DFT results

With r2SCAN, we obtain for CdGaPS [R3m, No. 160] a net magnetic moment μ of 0.00 μB/atom.
Calculations on La2MgO4 [Cmce, No. 64] with r2SCAN yield a bulk modulus B of 129 GPa.
With r2SCAN, we obtain for CaLa2Cu [P4mm] a reflectance at 450 nm of 59 %, a reflectance at 550 nm of 67 %, a reflectance at 633 nm of 68 % and a reflectance at 650 nm of 68 %.
Calculations on KClO3 (chlorate of potash) [P-43m, No. 215] with DD-RSH-CAM yield a calculated smallest vertical gap relative to the band gap Eg, both from DD-RSH-CAM of 0.00 eV.
Calculations on hexagonal WSe2(0001) deposited on orthorhombic Bi2MoO6(100) with r2SCAN+rVV10 with HSE06 band edges yield a ΔEv (WSe2 relative to Bi2MoO6) of 2.57 eV and a ΔEc (WSe2 relative to Bi2MoO6) of 0.94 eV.
Calculations on Y4CS [P2/m] with r2SCAN yield a bulk modulus B of 61 GPa.
With r2SCAN with HSE06 band edges, we obtain for the point defect Ge_P in ZnSnP14 [Pnma, No. 62] (site 8d at 0.02 0.58 0.85) (remark: further charges may be stable) a photoluminescence linewidth at 300 K for recombination of a conduction-band electron with the defect in charge state 0 of 0.30 eV.
Calculations on Hf2Ti3P2 [C2/m, No. 12] with r2SCAN yield a Bader partial charge averaged over Hf sites of 0.96 e, a Bader partial charge averaged over Ti sites of 0.77 e and a Bader partial charge averaged over P sites of -2.11 e.
Calculations on Ba3MgGe2 [Ibam] with r2SCAN yield an E(VB) − E(VB−1) of 0.10 eV.
Calculations on the point defect Zn_Ni (site 3 of 3) in Mn2Ni5Ge [Pbam, No. 55] (1 in 20) with LDA yield a density of states within about 0.4 eV of the Fermi energy of 0.708 states/eV per atom, a near-EF spin polarization of -22.95 %, a cell spin magnetic moment of 36.97 μB and a maximum local spin moment of 3.266 μB.
With PBEsol, we obtain for the neutral point defect H_i in Ta4Ru5Zn [P4/mmm, No. 123] (40-atom cell, from the pure elements) a formation energy of 0.28 eV.
Calculations on CoCuNi2 [P2/m, No. 10] with r2SCAN yield a bulk modulus B of 201 GPa.
With HSE06+D3(BJ), we obtain for PN2F5 [P1, No. 1] an E_form of -2.05 eV atom⁻¹.
With r2SCAN, we obtain for MnPd2Ag [I4/mmm, No. 139] a maximum local moment m_max of 4.27 μB, a saturation magnetic polarisation Js of 0.00 T, a magnitude of the spin polarization at the Fermi level of 0.00 % and an energy change from FM to the most stable non-FM ordering of -34 meV per magnetic atom.
Calculations on LaYZn2As2O2 [P4mm] (at 600 K) with r2SCAN yield a 50% thermal conductivity accumulation frequency at 100 nm grain size of 73 cm-1 and a 90% thermal conductivity accumulation frequency at 100 nm grain size of 393 cm-1.
Calculations on Ca3Fe2Mo2O12 [P1, No. 1] with r2SCAN+U yield a Bader partial charge averaged over Ca sites of 1.61 e, a Bader partial charge averaged over Fe sites of 1.96 e, a Bader partial charge averaged over Mo sites of 2.91 e and a Bader partial charge averaged over O sites of -1.21 e.